DFT results

## Fe2IrPd2Pt2 (space group C2/m, no. 12)
r2SCAN results
magnetisation: 1.00 T
spin polarisation at Fermi level: -22 %